Crystal; Symmetry; Theory; Remark; Total spin moment [μB/formula unit]
BaFeZnF6; P312; M05-2X; another spin order may be lower; 4.00
ThLa4SbTe4; I4/m, no. 87; r2SCAN+rVV10; -; 0.00
GaRhCr; P3m1, no. 156; LDA; doubtful; 0.26
WCu2O4; I4_1/a, no. 88; r2SCAN+U; -; 0.00
AuKF6; R-3, no. 148; r2SCAN; -; 0.00
Hf2NiS6; P-3m1, no. 164; r2SCAN+rVV10; -; 0.00
RhGdSi3; I4mm, no. 107; r2SCAN; -; 0.00
NiMgH4; I4/mcm, no. 140; r2SCAN; -; 0.00